When S (Fddd) is measured, the Young's modulus is 19.4 GPa. When S (orthorhombic, Fddd) is measured, the shear modulus is 5.3 GPa (single crystal, 298 K, isotropic average). At the r2SCAN+D3(BJ) level, sulfur (S) (I4/mmm) shows a N(E) within ~0.2 eV of E$_{F}$ of 0.314 states/eV per atom, a Fermi-surface average of v$_{F}$ of 9.167 10⁵ m/s, a Voigt–Reuss–Hill shear modulus of 12.62 GPa, a Hill-averaged Young's modulus of 32.69 GPa, an elastic stiffness c11 of 101.3 GPa and an elastic stiffness c12 of -0.91 GPa.
At the r2SCAN level, Y2Au3Sn (Pmm2) shows an electronic density of states at the Fermi level N(E$_{F}$) of 0.43 per eV per atom.
According to r2SCAN+U, CrSnF$_{4}$ (I4$_{1}$md) has a principal component of the electric field gradient at the chromium site of 8.35 ×10²¹ V/m², an asymmetry parameter of the electric field gradient at Cr of 0.03, a size of the Cr NMR quadrupolar coupling C$_{Q}$ of 30.3 MHz, a highest-frequency Cr NQR line of 15.1 MHz, a principal component of the electric field gradient at the tin site of 6.65 ×10²¹ V/m² and an asymmetry parameter of the electric field gradient at Sn of 0.96.
According to r2SCAN, Mg$_{3}$RhGa (Pmmn) has an electronic density of states at the Fermi level N(E$_{F}$) of 0.47 per eV per atom.
At the PET-OMat-S (machine-learned potential) level, Ta3W6NbMo2 (Immm) shows an E$_{f}$ of -0.10 eV/atom.
According to r2SCAN+rVV10, KMgAsI$_{6}$ (P312) has an occupied I 5p band centre relative to the VBM of -1.26 eV.
At the r2SCAN+rVV10 level, Y$_{6}$TiBi$_{2}$ (P$\bar{6}$2m) shows an electronic density of states at the Fermi level N(E$_{F}$) of 0.72 per eV per atom.
At the LDA level, a sheet of CdPb5O6 shows an E$_{vac}$ − E$_{VBM}$ of 4.52 eV.
According to r2SCAN, Cr$_{2}$MnGeN (I4/mcm) (remark: metallic, and in good metals electrons carry most of the heat) has a ratio of bulk to shear moduli (K/G) of 1.74, a longitudinal speed of sound of 5.59 km s⁻¹, a v$_{t}$ of 3.19 km s⁻¹, a Debye-averaged speed of sound of 3.55 km s⁻¹, a T$_{D}$ of 461 K and a lower limit of lattice thermal conductivity of 1.3 W/mK.
According to r2SCAN, Pd$_{5}$Sn (C2/m) has a minimum distance from Pd to its nearest neighbors of 2.769 angstrom and a longest Pd–X distance (X = first-shell neighbor) of 2.853 angstrom.
At the r2SCAN level, CaAu$_{3}$Ga (Pa$\bar{3}$) shows a calculated fundamental gap including spin–orbit effects of 0.00 eV.
At the r2SCAN with spin–orbit coupling level, electrons in ordered Sr$_{0.8}$Ca$_{0.2}$Te (I4/mmm) shows a 300 K Seebeck coefficient when doped to 1e+18 carriers per cubic centimeter of -484 μV K⁻¹, a 300 K Seebeck coefficient when doped to 1e+19 carriers per cubic centimeter of -289 μV K⁻¹, a 300 K Seebeck coefficient when doped to 1e+20 carriers per cubic centimeter of -111 μV K⁻¹ and a 300 K Seebeck coefficient when doped to 1e+21 carriers per cubic centimeter of -28 μV K⁻¹.
At the r2SCAN level, Sc$_{3}$Cu$_{9}$Ga$_{2}$ (Immm) shows a Sc 3d electron count per atom (filled states) of 1.9, a centre of gravity of the occupied Sc 3d states with respect to the Fermi energy of -2.11 eV, a Cu 3d electron count per atom (filled states) of 9.7, a centre of gravity of the occupied Cu 3d states with respect to the Fermi energy of -3.29 eV, a Ga 4s electron count per atom (filled states) of 1.3 and a centre of gravity of the occupied Ga 4s states with respect to the Fermi energy of -6.89 eV.
At the r2SCAN+rVV10 level, the 119Sn Mössbauer spectrum of Cs2CdSnSe4 (I-42m) shows a Sn IS vs. CaSnO$_{3}$ or SnO$_{2}$ of 1.54 mm/s, a Sn quadrupole splitting of 0.33 mm/s, a principal component of the electric field gradient at the tin site of -3.96 ×10²¹ V/m² and an asymmetry parameter of the electric field gradient at Sn of 0.00.
According to HSE06, a La substitutional on Hf in ordered Hf$_{0.5}$Zr$_{0.5}$O$_{2}$ (Pc) (an ordered alloy) (remark: shallow levels aren't counted) has a most negative stable charge state of -1 e.
According to r2SCAN, MnRuPdGa (F$\bar{4}$3m) has an ε$_{2}$ at 3 eV excluding the intraband (Drude) term of 18 and an ε$_{2}$ at 5 eV excluding the intraband (Drude) term of 7.5.